InIrZrMg in No. 216 by LDA → elastic constant C44 102.7 GPa, Poisson's ratio (Hill average) 0.342
AgAuPd$_{6}$ in No. 123, using the Pd$_{6}$AuCu cell parameters by r²SCAN → elastic constant C44 90.53 GPa, Poisson's ratio (Hill average) 0.369, longitudinal speed of sound in a polycrystal 4.730 km/s, transverse speed of sound in a polycrystal 2.152 km/s, elastic Debye temperature 294.0 K
Ga2SiS in I-42d by GGA-PBEsol → elastic constant C44 47.13 GPa, highest zone-centre vibration of the computed cell 402.1 cm⁻¹, Poisson's ratio (Hill average) 0.266, longitudinal speed of sound in a polycrystal 5.466 km/s, transverse speed of sound in a polycrystal 3.086 km/s, elastic Debye temperature 368.6 K
beta-SrCN2 in R-3m by PET-OMAD-S (machine-learned potential) → elastic constant C44 5.05 GPa, Poisson's ratio (Hill average) 0.390